Computed values

With DFT-r2SCAN, we obtain for La3Au4Ga2 (C2/m) a L* (CIELAB colour) of 79, a CIE a* of 1, a b* of 10 and a chroma C* of 10. Calculations on a Lu interstitial in orthorhombic Lu$_{2}$WO$_{6}$ (lutetium tungsten oxide) (P2$_{1}$2$_{1}$2$_{1}$) with r2SCAN with HSE06 band edges (remark: further charges may be stable) yield an E(3+/2+) - E$_{VBM}$ of 3.69 eV and an E(2+/+) - E$_{VBM}$ of 4.03 eV. Calculations on Ta5Pd2 (I4/mmm) (+0.8% biaxial strain in the (001) plane) with DFT-PBEsol yield a lowest zone-center optical phonon frequency (negative if imaginary) of 67.32 cm-1. Calculations on monoclinic Pb$_{3}$Zn$_{4}$Te$_{7}$ (lead zinc telluride) (Cm) with DFT (LDA) yield a reciprocal of the direction-averaged inverse hole effective mass of 0.625 m_e. Calculations on tetragonal LaAu$_{2}$ZnAl intermetallic (I$\bar{4}$m2) with DFT-PBEsol yield a lowest zone-center optical phonon frequency (negative if imaginary) of 55.47 cm-1. Calculations on monoclinic CuSrP$_{2}$O$_{7}$ (P2$_{1}$/c) with r2SCAN+U yield a largest magnetic moment from the spin density integrated over an atomic sphere of 0.75 Bohr magnetons, an avg. spin splitting (VBM − 1 eV to VBM) of 0.010 eV and an average spin splitting within 1 eV above the conduction band minimum of 0.00 eV. With DFT-r2SCAN, we obtain for hexagonal Y$_{10}$Ga$_{3}$Bi$_{3}$ intermetallic (P$\bar{6}$2m) (remark: metallic, and in good metals electrons carry most of the heat) a ratio of bulk to shear moduli (K/G) of 1.48, a longitudinal wave speed c$_{L}$ of 4.32 km/s, a transverse sound velocity of 2.57 km/s, a mean sound speed of 2.85 km/s, a Debye temperature θ$_{D}$ of 280 K and a minimum lattice thermal conductivity κ$_{min}$ of 0.57 W m-1 K-1. With anisotropic Eliashberg theory in r2SCAN, we obtain for tetragonal LaCoSi$_{3}$ (lanthanum cobalt silicide) (I4mm) an anisotropic Migdal–Eliashberg critical temperature T$_{c}$ calculated with r²SCAN of 0.6 K. With DFT-r2SCAN, we obtain for BaLaAl2Ge (Cmcm) a second-order elastic constant C$_{44}$ of 25.6 GPa, a second-order elastic constant C$_{55}$ of 48.7 GPa and a second-order elastic constant C$_{66}$ of 17.2 GPa. Calculations on monoclinic Y$_{4}$GaBi intermetallic (C2/c) with DFT-r2SCAN yield an on-site magnetic moment m_Ga of -0.06 Bohr magnetons and an on-site magnetic moment m_Bi of -0.05 Bohr magnetons. With DFT-r2SCAN, we obtain for tetragonal Ta$_{2}$NbVN$_{4}$ (tantalum niobium vanadium nitride) (P4mm) (remark: not the ground state; doubtful) a cell length a of 3.026 Å, a lattice constant c of 8.954 Å, a calculated density of 11.38 g/cc and a mean distance to the closest neighbouring atom of 2.148 Å. Calculations on holes in BiInAl2S6 (C2/c) with r2SCAN + SOC yield a thermopower at room temperature for a doping level of 1e+18 cm⁻³ of 520 μV/K, a thermopower at room temperature for a doping level of 1e+19 cm⁻³ of 323 μV/K, a thermopower at room temperature for a doping level of 1e+20 cm⁻³ of 144 μV/K and a thermopower at room temperature for a doping level of 1e+21 cm⁻³ of 37 μV/K. With r2SCAN+U+rVV10, we obtain for triclinic Tl$_{2}$LaMnBr$_{8}$ (thallium lanthanum manganese bromide) (P$\bar{1}$) an electron effective mass for density of states calculations of 1.4 m_e, an effective density of states in the conduction band at room temperature of 4e+19 per cm³, a splitting between the lowest CB and the next like-spin CB of 3.23 eV, a separation between E$_{c}$↑ and E$_{c}$↓ of 2.77 eV, a valence-band hole effective mass of 1.6 m_e and a density of states effective mass of holes of 2.1 m_e. With DFT-r2SCAN, we obtain for CsIrNbO6 (Imma) a ΔE$_{hull}$ of 19 meV/atom, an energy of cohesion of 5.32 eV per atom, a calculated density of 6.14 g/cc and an energy of formation including the spin-orbit interaction of -1.855 eV per atom. With r2SCAN+rVV10, we obtain for trigonal Bi$_{2}$In$_{2}$Te$_{5}$ (bismuth indium telluride) (P$\bar{3}$m1) a plasma energy ħω_p of 3.18 eV, an rms electron group velocity at E$_{F}$ of 5.50 ×10⁵ m/s, a product of electrical resistivity ρ and carrier mean free path λ of 28.0 ×10⁻¹⁶ Ω m², a lowest free-carrier plasma energy of 2.76 eV, an ω$_{p}$,max of 3.37 eV and a resistivity scaling figure of merit ρλ for the best axis of 25.4 ×10⁻¹⁶ Ω m². With DFT-r2SCAN, we obtain for the (11-20) surface of wurtzite GaN (P63mc) (ending in GaN over GaN, from the bulk band edges) an E$_{vac}$ − E$_{CBM}$ of 3.68 eV. Measurements on GaN (P63mc) find a surface electron affinity of 4.1 eV. Calculations on monoclinic Cr$_{2}$PdNiNa$_{4}$F$_{14}$ (C2/m) with DFT-PBEsol (remark: doubtful: the cells may be in different spin or electronic states, so their differences needn't come from the stated change) yield a reciprocal of the direction-averaged inverse hole effective mass of 5.225 m_e and a formation energy referenced to the Imma phases of Na$_{2}$NiCrF$_{7}$ and Na$_{2}$PdCrF$_{7}$ of -1.393 meV/atom. Calculations on the (110) facet of cubic Nb$_{6}$PdAu intermetallic (Pm$\bar{3}$) with DFT-r2SCAN yield a γ$_{surf}$ of 2.56 J/m2. Calculations on rhombohedral ScGe$_{2}$BiS$_{5}$ (R3m) with HSE03 yield a calculated band-gap energy of 0.21 eV. Calculations on C14H8Cl2N4O2 (C2/m) with r2SCAN+rVV10 shifted to the HSE06 gap yield a long-wavelength refractive index of 1.77, a high-frequency dielectric constant of 3.15, a n(589 nm) of 1.82, a long-wavelength refractive-index anisotropy of 0.297, a birefringence Δn at 589 nm of 0.323 and a V-number of 27. With HSE06 + SOC, we obtain for cubic Pd$_{3}$TlH (palladium thallium hydride) (Pm$\bar{3}$m) a thermopower S (undoped, T = 300 K) of 8 μV/K, a thermopower S (undoped, T = 600 K) of 15 μV/K and a thermopower S (undoped, T = 900 K) of 22 μV/K. Calculations on Si incorporated on the N sublattice in rhombohedral In$_{2}$C$_{3}$N$_{6}$ (R$\bar{3}$c) with r2SCAN with HSE06 band edges (remark: further charges may be stable) yield a ZPL (h⁺ capture at q = -1) of 2.06 eV, a lattice reorganization energy λ (h⁺ capture, initial q = -1) of 0.72 eV, an average vibrational quantum for hole capture by a center of charge -1 of 67 meV, a lower bound to the Huang-Rhys S factor for hole capture at a centre in charge state -1 of 10.7, a classical barrier for nonradiative hole capture in charge state -1 of 0.63 eV and a luminescence peak if a centre of charge -1 captures a hole radiatively of 1.34 eV. Calculations on RbPSe2S (Immm) (at 300 K) with r2SCAN+rVV10 yield a cubic anharmonic force as a percentage of the harmonic force at classical thermal displacements of 19, a 100 × τ$_{4ph}$⁻¹/τ$_{total}$⁻¹ for heat-carrying modes of 32 and a tunnelling contribution as a percentage of thermal conductivity of 24. With r2SCAN+rVV10, we obtain for hexagonal CsCmTe$_{2}$ (P6$_{3}$/mmc) a hole effective mass m$_{h}$* in the (001) plane of 0.51 m_e. With DFT-r2SCAN, we obtain for trigonal Ti$_{3}$CrGa$_{2}$C$_{2}$ (titanium chromium gallium carbide) (P3m1) a 3d orbital population per Ti atom (occupied states) of 2.8, a centroid of the occupied Ti 3d PDOS (E$_{F}$ = 0) of -2.47 eV, a 3d orbital population per Cr atom (occupied states) of 5.0, a centroid of the occupied Cr 3d PDOS (E$_{F}$ = 0) of -2.53 eV, a 4s orbital population per Ga atom (occupied states) of 1.2 and a centroid of the occupied Ga 4s PDOS (E$_{F}$ = 0) of -6.09 eV. With DFT-r2SCAN, we obtain for monoclinic Sr$_{2}$InSn$_{3}$ intermetallic (Cm) a spectral extent of optical hyperbolicity of 0.00 eV and a mean imaginary part of the interband dielectric function from 800 to 2500 nm of 32. Calculations on Tb2S3 (Pnma) (at 300 K) with DFT-r2SCAN yield a median phonon group velocity (heat-carrying modes, κ$_{max}$ direction) of 1.7 km/s and a median heat-carrier lifetime in the most thermally conductive direction of 7.4 ps. With DFT-r2SCAN, we obtain for Sc6GeS5 (C2/m) a R(450 nm) of 33 %, a R(550 nm) of 29 %, a R(633 nm) of 20 % and a R(650 nm) of 18 %. Calculations on monoclinic Fe$_{2}$Er$_{2}$Si$_{2}$C (C2/m) with DFT-r2SCAN yield an Er-5d N(E$_{F}$) per eV per Er atom of 0.32, a Fe-3d N(E$_{F}$) per eV per Fe atom of 0.57, a Si-3p N(E$_{F}$) per eV per Si atom of 0.14 and a C-2p N(E$_{F}$) per eV per C atom of 0.094. With PBEsol + SOC, we obtain for L21 GaHfNi$_{2}$ a SC gap of 0.67 meV, a relative width of the superconducting gap distribution of 44 %, a λ$_{L}$ of 64 nm, a coherence length ξ of 61 nm, a phonon-enhanced Sommerfeld coefficient of 12 mJ/(K² mol of formula units) and a density of states at the Fermi level for both spins of 0.71 per eV per atom. With optB88-vdW, we obtain for WCu4Al (Cmmm) a cell volume per atom of 13.1 Å³/atom. Calculations on YBCO-247 (Ba4Y2Cu7O15) with DFT-r2SCAN yield a second-order elastic constant C$_{44}$ of 25.5 GPa, a second-order elastic constant C$_{55}$ of 89.1 GPa and a second-order elastic constant C$_{66}$ of 52.9 GPa.